orthorhombic AuMg$_2$Sc (#63) was studied in DFT (r2SCAN), where its average net Bader charge per Sc atom equals 1.40 e and its average net Bader charge per Au atom equals -3.43 e. Within r2SCAN with HSE06 band edges, a La self-interstitial in triclinic Zr$_3$La$_4$O$_{12}$ (#1) is found to have a charge-state transition level (3+/2+) referenced to the VBM of 4.12 eV, a charge-state transition level (3+/2+) under the CBM of 1.35 eV, a charge-state transition level (2+/+) referenced to the VBM of 4.36 eV and a charge-state transition level (2+/+) under the CBM of 1.11 eV. CuMnAs(001) [P4/nmm] on a Tb(10$\bar{1}$0) [P6$_3$/mmc] substrate was studied in r2SCAN+rVV10, where its work of separation (WoS) equals 2.98 J m⁻², its minimum interfacial distance equals 2.66 angstrom and its contact potential difference Φ(CuMnAs) − Φ(Tb) equals 1.52 eV. The (221) surface of LiScPt2 (Fm-3m) was studied in DFT (r2SCAN), where its γ$_{surf}$ equals 1.42 J m⁻². Within r2SCAN+rVV10, monoclinic SrBa$_5$Te$_6$ (#12) (at 300 kelvin) is found to have a lattice thermal conductivity κ$_L$ in the a direction of 6.1 W m⁻¹ K⁻¹, a κ$_L$ along b of 5.5 W m⁻¹ K⁻¹ and a phonon thermal conductivity parallel to c of 6.0 W m⁻¹ K⁻¹. Within DFT (r2SCAN), tetragonal ordered Ba$_{0.375}$Sr$_{0.625}$TiO$_3$ (#123) (-1.5% biaxial strain parallel to (110)) is found to have a volume per atom of 12.0 Å³/atom. Sn-site Se in cubic barium stannate (#221) (on 1 of 8 sublattice sites) was studied in DFT (r2SCAN), where its cell length a equals 4.138 angstrom, its doped-site bond distance d$_{avg}$, averaged over the 6 nearest neighbours equals 2.057 angstrom and its lattice volume change on a per-atom basis equals 0.492 %. Within hybrid DFT (HSE06), a pair made of N-site C and Ga-site Li in wurtzite gallium nitride (#186) (remark: C_N–Li_Ga(+5) can rearrange into a lower defect; C_N–Li_Ga(+5) may not be converged; C_N–Li_Ga can rearrange into a lower defect; shallow levels aren't counted) is found to have a most positive stable charge state of 5 e.